ZrAgIn [F-43m] | HSE06 | bulk modulus 99 GPa